r2SCAN+rVV10 run on Ba8P3NBr4 [R-3m] finished: valence-band hole effective mass within the ab plane = 5.3 m0, hole effective mass along c = 18 m0
r²SCAN run on Ba2Hf3O8 [C2/m] finished: b-axis hole mass mh,b = 2.5 m0, hole effective mass at 30° from the a* axis = 2.8 m0, hole effective mass at 30° from the c axis = 12 m0
r²SCAN run on MnCaSe2 [R-3m, #166] finished: valence-band hole effective mass within the ab plane = 0.76 m0, hole effective mass along c = 1.4 m0
r²SCAN run on Sr2HgB2O6 [C2/m, #12] finished: b-axis hole mass mh,b = 0.57 m0, hole effective mass at 11° from the c axis = 2.6 m0, hole effective mass at 11° from the a* axis = 20 m0